{"compound": "tetragonal La2Pd3Al4Sn", "space_group": "P-4m2, tetragonal", "method": "r²SCAN", "lanthanum electric field gradient (Vzz) [×10²¹ V/m²]": 6.76, "asymmetry parameter η of the La EFG tensor": 0.70, "absolute value of eQV_zz/h at the lanthanum nucleus [MHz]": 33.7, "position of the highest-frequency peak in the lanthanum NQR spectrum [MHz]": 6.84, "tin electric field gradient (Vzz) [×10²¹ V/m²]": -13.3, "asymmetry parameter η of the Sn EFG tensor": 0.00}
{"compound": "monoclinic CuAl2Br8", "space_group": "C2/m, monoclinic", "method": "r2SCAN+U+rVV10", "copper electric field gradient (Vzz) [×10²¹ V/m²]": -12.5, "asymmetry parameter η of the Cu EFG tensor": 0.03, "absolute value of eQV_zz/h at the copper nucleus [MHz]": 66.5, "position of the highest-frequency peak in the copper NQR spectrum [MHz]": 33.3, "aluminum electric field gradient (Vzz) [×10²¹ V/m²]": 1.92, "asymmetry parameter η of the Al EFG tensor": 0.66}
{"compound": "La3YBi5", "space_group": "P63/mcm", "method": "r2SCAN+rVV10", "lanthanum electric field gradient (Vzz) [×10²¹ V/m²]": -3.02, "asymmetry parameter η of the La EFG tensor": 0.69, "absolute value of eQV_zz/h at the lanthanum nucleus [MHz]": 15.1, "position of the highest-frequency peak in the lanthanum NQR spectrum [MHz]": 3.06, "yttrium electric field gradient (Vzz) [×10²¹ V/m²]": 0.18, "asymmetry parameter η of the Y EFG tensor": 0.00}
{"compound": "HgGa2SnCl8", "space_group": "R-3m", "method": "r2SCAN+rVV10", "gallium electric field gradient (Vzz) [×10²¹ V/m²]": -2.29, "asymmetry parameter η of the Ga EFG tensor": 0.00, "absolute value of eQV_zz/h at the gallium nucleus [MHz]": 9.48, "position of the highest-frequency peak in the gallium NQR spectrum [MHz]": 4.74, "tin electric field gradient (Vzz) [×10²¹ V/m²]": -6.07, "asymmetry parameter η of the Sn EFG tensor": 0.00}
{"compound": "triclinic Li2HgGa2Cl6", "space_group": "P-1, triclinic", "method": "r2SCAN+rVV10", "lithium electric field gradient (Vzz) [×10²¹ V/m²]": 0.064, "absolute value of eQV_zz/h at the lithium nucleus [MHz]": 0.062, "position of the highest-frequency peak in the lithium NQR spectrum [MHz]": 0.032, "gallium electric field gradient (Vzz) [×10²¹ V/m²]": -10.6, "asymmetry parameter η of the Ga EFG tensor": 0.43}
{"compound": "rhombohedral Ti5CN4", "space_group": "R-3m, rhombohedral", "method": "r²SCAN", "carbon electric field gradient (Vzz) [×10²¹ V/m²]": 0.08, "asymmetry parameter η of the C EFG tensor": 0.00}
{"compound": "monoclinic Nd2CoPtO6", "space_group": "P21/c, monoclinic", "method": "r2SCAN+U", "cobalt electric field gradient (Vzz) [×10²¹ V/m²]": 8.90, "asymmetry parameter η of the Co EFG tensor": 0.66, "absolute value of eQV_zz/h at the cobalt nucleus [MHz]": 90.4, "position of the highest-frequency peak in the cobalt NQR spectrum [MHz]": 18.5}
{"compound": "rhombohedral BaCo2(PO4)2", "space_group": "R-3, rhombohedral", "method": "r2SCAN+U", "barium electric field gradient (Vzz) [×10²¹ V/m²]": 10.8, "asymmetry parameter η of the Ba EFG tensor": 0.00, "absolute value of eQV_zz/h at the barium nucleus [MHz]": 61.5, "position of the highest-frequency peak in the barium NQR spectrum [MHz]": 30.7, "cobalt electric field gradient (Vzz) [×10²¹ V/m²]": 10.7, "asymmetry parameter η of the Co EFG tensor": 0.00}